crystal	symmetry	case	method	formation energy [eV]
Ba3InSe4Cl	I4/mcm	neutral interstitial In, 36-atom host supercell, chemical potentials taken from the elemental phases	DFT-PBEsol	2.65